Computed values

At the DFT-PBEsol level, CoAl2 (Fm-3m) shows a volume per atom of 14.7 Å3/atom.
At the DFT (r2SCAN) level, RuPtP (ruthenium platinum phosphide) (F-43m, cubic) shows an electrical resistivity due to phonon scattering at 300 K in the direction of highest conductivity, calculated with r²SCAN of 4.82 μΩ·cm, a ratio of the largest to the smallest principal resistivity calculated with r2SCAN of 1, a Ziman resistivity ρe-ph at T = 77 K (r²SCAN) of 0.67 μΩ·cm, a phonon-limited temperature coefficient of resistivity α (r2SCAN, 300 K) of 0.379 % per K, a Drude relaxation time at 300 K (r2SCAN) of 21.0 fs and an unscreened plasma frequency ωp from the r²SCAN functional of 6.96 eV.
At the DFT-PBEsol level, AuAg2Cd intermetallic (P-3m1, trigonal) shows a calculated band gap of 0.00 eV.
According to DFT (LDA), TiAg3 intermetallic (Pm-3m, cubic) has a DOS within ~0.2 eV of EF of 1.412 states/eV per atom, a spin polarization near the Fermi level of 52.77 % and a max. atomic spin moment ms of 1.420 μB.
According to r²SCAN+U, CaFeMo2O8 (calcium iron molybdenum oxide) (Immm, orthorhombic) (remark: the magnetic order is undecided) has a max. atomic moment of 3.36 μB, a magnetization of 0.19 T and an energy advantage of parallel spin alignment over the best alternative arrangement of 0.0 meV per magnetic atom.
According to DFT (LDA), MoReSe4 (molybdenum rhenium selenide) (P-6m2, hexagonal) (remark: doubtful: it includes the strain energy of another functional's geometry) has a formation energy of -0.39 eV atom⁻¹.
According to phonons alone in PBEsol, at 300 K, LiSrSn2 (Cmcm) has a 300 K mean free path of conduction electrons of 6.3 nm.
At the G0W0@r²SCAN, before the exciton level, Cs3PO3Se (P2_1/m, monoclinic) shows a one-shot GW bandgap before subtracting the exciton binding energy of 5.77 eV.